Computed values

1. Ti2Al [P-62m]: optPBE-vdW cell volume (6 atoms) 101.2 Å³
2. Ca2 F2 Se1 [P-3m1, No. 164]: LDA volume of the unit cell (5 atoms) 87.59 Å³
3. Ag1 Ta1 [P4/nmm, No. 129]: r²SCAN conventional cell volume 70.87 Å³, number of atoms in the cell 4, volume per atom 17.72 Å³
4. Ca2 Cl5 Rb1 [Immm, No. 71]: r²SCAN volume of the unit cell (16 atoms) 434.8 Å³, volume per atom 27.17 Å³
5. Mg3 Y1 Zn8 [P3m1, No. 156]: r²SCAN cell volume V (12 atoms) 201.6 Å³
6. Fe6 Ga1 Ge1 [Fm-3m, No. 225]: r²SCAN cell volume 388.5 Å³, number of atoms in the cell 32, volume per atom 12.14 Å³
7. Bi1 Li1 Sr1 [Pnma, No. 62]: PET-OMat-S (machine-learned potential) cell volume 354.2 Å³, number of atoms in the cell 12
8. Cu6MgAl [Fm-3m]: GGA-PBEsol volume of the conventional unit cell (Z = 4) 394.6 Å³, volume per atom 12.33 Å³